Computed values

PBEsol predicts that Ga5AlP6 (P3m1) has a lowest optical-branch frequency at the BZ center (negative for an imaginary mode) of 48.25 cm^-1, a mean phonon thermal conductivity κph at a temperature of 300 K of 62.07 W/(m K), a basal-plane (⊥ c) lattice thermal conductivity at T = 300 K of 71.02 W/(m K) and an average κL at 300 K (isotopically pure) of 65.17 W/(m K). PET-MAD-S 1.6 (machine-learned potential) gives Hf8Rh2AgAu (I4/mmm) (biaxially strained by -2% in the (110) plane) a lowest optical-branch frequency at the BZ center (negative for an imaginary mode) of 45.42 cm^-1. WC predicts that NaK3ZrSe4 (P-43m) has a lowest optical-branch frequency at the BZ center (negative for an imaginary mode) of -45.04 cm^-1. PBEsol predicts that ordered Mg0.25Cd0.25Zn0.5S (R3m) (uniaxial strain ε = -3.6% along [11-20]) has a lowest optical-branch frequency at the BZ center (negative for an imaginary mode) of 39.21 cm^-1, a relative permittivity εr (electronic contribution, averaged over directions) of 5.665 and an orientationally averaged refractive index in the long-wavelength limit of 2.380.